DFT results

According to r2SCAN, Sr2ZrPt4Ga3 (P-4m2) has an E_f of -0.94 eV atom⁻¹.
According to r²SCAN+D3(BJ), KNaZnSe2 (C2/c) has an E_f of -1.15 eV atom⁻¹.